Calculated properties

According to rSCAN, high-temperature barium metasilicate (biaxial ε_∥ = +2.4%, (001) plane) has a median optical excitation energy of 11.76 eV.